WC gives a neutral vacant gallium site (Va_Ga) (10-fold site) in LaFe2Ga9 in No. 191 (24 atoms/cell) a density of states within about 0.4 eV of the Fermi level of 0.550 states/eV per atom.
LAK predicts that Al3In3P2N3Sb in No. 25 has a density of states within about 0.4 eV of the Fermi level of 0.206 states/eV per atom.
optB88-vdW gives Ba8IrO2 in No. 2 a density of states within about 0.4 eV of the Fermi level of 0.779 states/eV per atom.
TM gives Mg2Pt9Ni in P4/mmm a density of states within about 0.4 eV of the Fermi level of 0.951 states/eV per atom.
DFT-HSE06 predicts that a neutral vacant tin site (Va_Sn) in NiSn2 in No. 225 (24 atoms/cell) (remark: doubtful) has a density of states within about 0.4 eV of the Fermi level of 0.350 states/eV per atom.
HSE12s gives TiTaVC2 in C2 a density of states within about 0.4 eV of the Fermi level of 0.327 states/eV per atom, a highest zone-centre vibration of the computed cell of 855.9 cm⁻¹ and an energy of mixing from TiTa2C2 and TiV2C2 in the Immm structure of 54.70 meV/atom.
DFT-r2SCAN gives a substitutional platinum impurity at the iridium site (Pt_Ir) in La2MnIr3 in No. 166 (1 in every 12 substituted) a density of states within about 0.4 eV of the Fermi level of 0.642 states/eV per atom, a spin polarisation near the Fermi level of -6.15 %, a net spin moment of the cell of 14.02 μB and a largest spin moment on one atom of 3.712 μB.
rVV10 predicts that NbWZr2S8 in No. 156 (1.5 GPa) has a density of states within about 0.4 eV of the Fermi level of 0.359 states/eV per atom.